DFT results

At the HSE06 hybrid DFT level, Ge3Rh5 (space group Cmmm) shows a conventional cell volume (16 atoms) of 220.1 Å³ and a volume per atom of 13.75 Å³.